Computed values

DFT (r2SCAN) predicts that Au9In4 with Zn on 4 of 36 Au sites (remark: it fails the test of stability) has a (V_compound − V_elements)/V_elements of -2.38 %, a heat of formation (ΔH_form) of -0.174 eV/atom and a ΔE vs. competing phases of 0.033 eV/atom.
DFT (r2SCAN) gives Au5Sn with palladium occupying 8 out of 20 gold sites and indium occupying 2 out of 4 tin sites a (V_compound − V_elements)/V_elements of -6.23 %, a heat of formation (ΔH_form) of -0.253 eV/atom and a ΔE vs. competing phases of 0.036 eV/atom.